Computed values

crystal  space group  method  calculated energy band gap [eV]
triclinic C12H26Cl2N6O12Pd  P-1  DFT-HSE06  3.99
AgIn3Te4  P-4m2  DFT-HSE06  0.49